First-principles data

Calculations on C₁₆H₁₄N₂O (P1̄) with r²SCAN+rVV10 yield a conventional cell volume (66 atoms) of 603.2 Å³ and a volume per atom of 9.140 Å³. Calculations on NaVF₃ (R3c) with r²SCAN+U yield a cell volume V (hexagonal axes, Z = 6) of 378.0 Å³. With r²SCAN+rVV10, we obtain for Ta2CBi2 (R-3m) a cell volume V (hexagonal axes, Z = 3) of 310.5 Å³. With DFT-PBE, we obtain for Na₂KS₃ (Amm2) a unit cell volume (24 atoms) of 619.8 Å³. Calculations on TaAl (P6̄m2) with EAM (force field) (remark: doubtful: it relaxed to a cell whose proportions differ from the given one's by over 8%) yield a cell volume (2 atoms) of 35.13 Å³. Calculations on Cu₂SBr₂ (C2/m) with DFT-r2SCAN yield a unit cell volume of 471.8 Å³ and a number of formula units Z of 4. With DFT-r2SCAN, we obtain for YCo₂Ga₂ (I4/mmm) a unit cell volume of 158.7 Å³, a number of atoms in the cell of 10 and a volume per atom of 15.87 Å³. Calculations on Ca₃Y₂Sb₄ (C222₁) with DFT-r2SCAN yield a unit cell volume of 2164 Å³ and a number of formula units Z of 8. Calculations on GeSb2Se4 (I-4m2) with DFT-PBEsol yield a volume of the unit cell (14 atoms) of 355.4 Å³. With DFT-PBE, we obtain for CrPd₂NiB₂ (C222) a cell volume of 423.7 Å³ and a number of atoms in the cell of 36. With DFT-r2SCAN, we obtain for Ga₃AlPSb₃ (Cm) a unit cell volume of 425.8 Å³ and a number of atoms in the cell of 16. With DFT-r2SCAN, we obtain for Rb₃Ru₂Br₉ (R3m) a cell volume V (hexagonal axes, 42 atoms) of 1309 Å³. With SevenNet-0 (machine-learned potential), we obtain for cadmium sulphate (Cmcm) a unit cell volume of 306.6 Å³ and a number of atoms in the cell of 24. Calculations on AgNCS (P2₁/m) with r²SCAN+D3(BJ) yield a volume of the conventional unit cell of 145.4 Å³, a number of formula units Z of 2 and a volume per atom of 18.17 Å³. Calculations on PtPdGeSi (Pmn2₁) with MACE-MPA-0 (machine-learned potential) yield a unit cell volume of 126.3 Å³ and a number of atoms in the cell of 8. With DFT-r2SCAN, we obtain for Li5Pd2 (Ibam) a volume of the unit cell (28 atoms) of 426.4 Å³. Calculations on Nb₄C₃N (Cmmm) with DFT-PBEsol yield a cell volume (Z = 2) of 174.9 Å³. With DFT (LDA), we obtain for Hf₂ZrTiCl₁₂ (P3̄1m) a conventional cell volume of 379.1 Å³ and a number of formula units Z of 1. With DFT-r2SCAN, we obtain for KRuWO₆ (Pmmm) a conventional cell volume (Z = 1) of 112.7 Å³. With rev-vdW-DF2, we obtain for Cd₃PbS₄ (Pm3̄m) a volume of the conventional unit cell of 175.1 Å³ and a number of atoms in the cell of 8. Calculations on Sr₈Fe₂Ru₂O₁₃ (C2/m) with r²SCAN+U yield a unit cell volume (Z = 2) of 737.5 Å³. Calculations on Pd₁₂Cu₆Ge (R3̄) with DFT-r2SCAN yield a unit-cell volume (hexagonal axes) of 791.7 Å³, a number of atoms in the cell of 57 and a volume per atom of 13.89 Å³. With GAM, we obtain for In₂SnTe (I4̄2d) a cell volume V of 659.0 Å³, a number of formula units Z of 4 and a volume per atom of 41.19 Å³. With DFT (LDA), we obtain for Ag₂ZnSiTe₄ (I4̄2m) a cell volume V of 461.2 Å³ and a number of formula units Z of 2. With DFT-r2SCAN, we obtain for LiCuIn₂Te₄ (I4̄) a volume of the conventional unit cell (16 atoms) of 507.0 Å³ and a volume per atom of 31.69 Å³. Calculations on Mg3Sb2 (P-3m1) with PET-OMat-S (machine-learned potential) yield a unit cell volume (Z = 1) of 132.7 Å³. Calculations on Sc₂InAl₃N₆ (P31m) with PET-OMat-S (machine-learned potential) yield a unit cell volume (12 atoms) of 153.8 Å³. Calculations on Pd3Ag2Sb (Cmmm) with PET-OMat-S (machine-learned potential) yield a volume of the conventional unit cell of 205.6 Å³ and a number of formula units Z of 2. With vdW-DF-cx, we obtain for HfGeS₃ (Pnma) a unit-cell volume of 442.6 Å³ and a number of atoms in the cell of 20. Calculations on NiPd (R3̄m) with DFT-PBE yield a unit cell volume (hexagonal axes, 6 atoms) of 80.10 Å³. With DFT-r2SCAN, we obtain for Hf₈Co₄CuRh₃ (I4/mmm) a cell volume V of 526.3 Å³ and a number of atoms in the cell of 32. With DFT-PBEsol, we obtain for Al₄PAsSb₂ (R3m) a unit cell volume (hexagonal axes) of 605.7 Å³ and a number of formula units Z of 3.